{"compound": "CsScS2", "space_group": "P63/mmc, no. 194", "method": "vdW-DF3-opt2", "cell volume [Å³]": 201.3, "number of formula units Z": 2}
{"compound": "Ag4Cd3Al", "space_group": "P4/mmm, no. 123", "method": "r²SCAN", "volume of the conventional unit cell (Z = 1) [Å³]": 144.4}
{"compound": "HfTiAsP", "space_group": "P63mc, no. 186", "method": "OFR2", "cell volume V [Å³]": 137.9, "number of formula units Z": 2}
{"compound": "CsRb2CoO4", "space_group": "I-4m2", "method": "vdW-DF2", "cell volume V [Å³]": 350.4, "number of atoms in the cell": 16}
{"compound": "Ag2CoAl3", "space_group": "P3m1, no. 156", "method": "MACE-MPA-0 (machine-learned potential)", "unit cell volume (Z = 1) [Å³]": 92.84, "volume per atom [Å³]": 15.47}
{"compound": "InSbTe3", "space_group": "C2/m", "method": "PBE+D3(BJ)", "unit cell volume [Å³]": 616.5, "number of formula units Z": 4}
{"compound": "GaBPSb", "space_group": "P3m1", "method": "PET-OMAD-S (machine-learned potential)", "conventional cell volume (Z = 1) [Å³]": 75.56}
{"compound": "InYAl4", "space_group": "P-3m1, no. 164", "method": "PET-OMat-S (machine-learned potential)", "volume of the conventional unit cell [Å³]": 243.9, "number of atoms in the cell": 12, "volume per atom [Å³]": 20.32}
{"compound": "Fr2CsI3Cl6", "space_group": "C2/m", "method": "PET-MAD-S 1.6 (machine-learned potential)", "volume of the unit cell [Å³]": 848.8, "number of formula units Z": 2}
{"compound": "Sr5PbNb36O96", "space_group": "C2, no. 5", "method": "r²SCAN", "unit cell volume [Å³]": 3580, "number of atoms in the cell": 276}
{"compound": "Pt2AgB", "space_group": "Cmcm, no. 63", "method": "r²SCAN", "cell volume [Å³]": 221.6, "number of formula units Z": 4, "volume per atom [Å³]": 13.85}
{"compound": "TaPtSi", "space_group": "F-43m, no. 216", "method": "mBEEF", "unit cell volume (Z = 4) [Å³]": 206.6}